Calculated properties

When Ba7Ga(BO3)6 in R-3 is calculated with DFT (r2SCAN), the elastic constant C11 is 96.1 GPa, the elastic constant C12 is 39.9 GPa, the elastic constant C13 is 57.0 GPa, the elastic constant C33 is 136 GPa, the elastic constant C44 is 25.4 GPa and the elastic constant C14 is -2.9 GPa. We ran DFT (r2SCAN) on FeSi3 in P21/m and found that its elastic constant C46 is -13.5 GPa. When rhombohedral Y₃VO₆ in R3̄ is calculated with r2SCAN+U, the elastic constant C11 is 232 GPa, the elastic constant C12 is 147 GPa, the elastic constant C13 is 124 GPa, the elastic constant C33 is 193 GPa, the elastic constant C44 is 42.8 GPa and the elastic constant C14 is -19.2 GPa. We ran DFT (r2SCAN) on TaRh6Zn5 in Cmmm and found that its elastic constant C11 is 333 GPa, its elastic constant C12 is 122 GPa, its elastic constant C13 is 166 GPa, its elastic constant C22 is 331 GPa, its elastic constant C23 is 166 GPa and its elastic constant C33 is 285 GPa. When cubic Ba₂FePdO₆ in Fm3̄m is calculated with r2SCAN+U, the elastic constant C11 is 233 GPa, the elastic constant C12 is 114 GPa and the elastic constant C44 is 92.7 GPa. When orthorhombic VCoRhIr in Pmmm is calculated with DFT (r2SCAN), the elastic constant C11 is 412 GPa, the elastic constant C12 is 208 GPa, the elastic constant C13 is 191 GPa, the elastic constant C22 is 371 GPa, the elastic constant C23 is 184 GPa and the elastic constant C33 is 400 GPa. When monoclinic Sc₆P₅S in C2/m is calculated with DFT (r2SCAN), the elastic constant C46 is 16.6 GPa. When trigonal Ba₃Ca₂Au₄Zn₂ in P3̄m1 is calculated with DFT (r2SCAN), the elastic constant C11 is 54.3 GPa, the elastic constant C12 is 36.7 GPa, the elastic constant C13 is 28.3 GPa, the elastic constant C33 is 40.8 GPa, the elastic constant C44 is 15.6 GPa and the elastic constant C14 is 0.6 GPa. We ran DFT (r2SCAN) on monoclinic BaPt₂Sb₂ in C2/m and found that its elastic constant C46 is 19.5 GPa. We ran r2SCAN+rVV10 on tetragonal La₂YSnN in P4/mmm and found that its elastic constant C11 is 152 GPa, its elastic constant C12 is 31.7 GPa, its elastic constant C13 is 54.4 GPa, its elastic constant C33 is 154 GPa, its elastic constant C44 is 54.6 GPa and its elastic constant C66 is 28.0 GPa. When monoclinic Ca₂RhIrO₆ in C2/m is calculated with DFT (r2SCAN), the elastic constant C11 is 232 GPa, the elastic constant C12 is 104 GPa, the elastic constant C13 is 130 GPa, the elastic constant C22 is 396 GPa, the elastic constant C23 is 77.3 GPa and the elastic constant C33 is 353 GPa. When triclinic YZr₅O₁₂ in P1 is calculated with DFT (r2SCAN), the elastic constant C24 is -7.4 GPa, the elastic constant C25 is 6.4 GPa, the elastic constant C26 is -16.7 GPa, the elastic constant C34 is 37.9 GPa, the elastic constant C35 is 8.2 GPa and the elastic constant C36 is -11.9 GPa. We ran r2SCAN+rVV10 on triclinic ZnIn₂Te₃Se in P1 and found that its elastic constant C45 is 0.2 GPa, its elastic constant C46 is 0.1 GPa and its elastic constant C56 is 0.0 GPa. When Cu3NbTe2S2 in Cmm2 is calculated with DFT (r2SCAN), the elastic constant C11 is 98.1 GPa, the elastic constant C12 is 23.3 GPa, the elastic constant C13 is 19.9 GPa, the elastic constant C22 is 69.1 GPa, the elastic constant C23 is 16.0 GPa and the elastic constant C33 is 78.0 GPa. We ran DFT (r2SCAN) on tetragonal ZrNi₆Al in P4/mmm and found that its elastic constant C11 is 279 GPa, its elastic constant C12 is 139 GPa, its elastic constant C13 is 164 GPa, its elastic constant C33 is 258 GPa, its elastic constant C44 is 127 GPa and its elastic constant C66 is 107 GPa. We ran r2SCAN+U on monoclinic MnGa₂F₆ in C2/c (remark: elastically unstable) and found that its elastic constant C46 is 9.3 GPa.